Calculated properties

[r2SCAN] Na2Ta2O5 (space group P4_2/mmc): middle principal plasma frequency normalised by the highest = 1, ⟨ε2^inter⟩ (λ = 800–2500 nm) = 0.4, ⟨σ_abs⟩/V over the 700–1350 nm band for a small sphere in H₂O = 40.8 μm² per μm³, ⟨σ_abs⟩/V over the 400–700 nm band for a small sphere in H₂O = 9.3 μm² per μm³
[r2SCAN+rVV10] Tl4SnSe3 (space group I4/mcm) (remark: only rough, in a semimetal): middle principal plasma frequency normalised by the highest = 0.45
[r2SCAN+rVV10] Sr8Cu3In4N5 (space group Immm): middle principal plasma frequency normalised by the highest = 0.16